PBEsol+DMFT at 600 K with a fixed double counting, paramagnetic run on Al₈Fe₄La (P1), double counting: fixed, kelvin: 600 finished: DMFT bandgap Eg in the PM phase = 0.0 eV, mass renormalisation factor within DMFT = 2.90, Sommerfeld coefficient γ per formula unit from DMFT = 113.7 mJ/(mol K²), long-lived local magnetic moment (DMFT) = 1.80 μB, equal-time local moment from DMFT = 2.32 μB
r²SCAN+DMFT at 600 K with U = 5.7 eV, paramagnetic run on V₆Ti₂LaSr₇O₂₄ (R-3m), u: 5.7, double counting: following, bands: r2scan, kelvin: 600 finished: DMFT bandgap Eg in the PM phase = 0.0 eV, DMFT long-time local moment along one axis in the paramagnetic state, maximum over sites = 0.61 μB, largest DMFT instantaneous on-site magnetic moment (z component) = 1.60 μB
PBEsol+DMFT at 600 K with a fixed double counting, paramagnetic run on Ti2W8Fe5 (P42/mnm), double counting: fixed, bands: pbesol, kelvin: 600 finished: DMFT bandgap Eg in the PM phase = 0.0 eV, mass renormalisation factor within DMFT = 1.65, Sommerfeld coefficient γ per formula unit from DMFT = 78.4 mJ/(mol K²), DMFT long-time local moment along one axis in the paramagnetic state, maximum over sites = 0.82 μB, largest DMFT instantaneous on-site magnetic moment (z component) = 1.93 μB
r²SCAN+DMFT at 600 K with J = 0.2 eV, paramagnetic run on Bi5Ru2O12 (C2/m), j: 0.2, double counting: following, bands: r2scan, kelvin: 600 finished: DMFT bandgap Eg in the PM phase = 0.0 eV, mass renormalisation factor within DMFT = 1.44, DMFT long-time local moment along one axis in the paramagnetic state, maximum over sites = 0.47 μB, largest DMFT instantaneous on-site magnetic moment (z component) = 1.55 μB